Simulation summary

ScAlN2(100) [Pmc2_1] deposited on Au(111) [Fm-3m] / r2SCAN+rVV10 (remark: carriers leaked into the film; this method missed its lab check) / out-of-plane static dielectric constant of the film: 10.5
BaF2(111) [Fm-3m] deposited on RuAl(111) [Pm-3m] / r2SCAN+rVV10 (remark: this method missed its lab check) / out-of-plane static dielectric constant of the film: 7.40